BEEF-vdW run on HfZr₃Au₂ [P4mm, no. 99] finished: volume of the conventional unit cell = 128.0 Å³, number of formula units Z = 1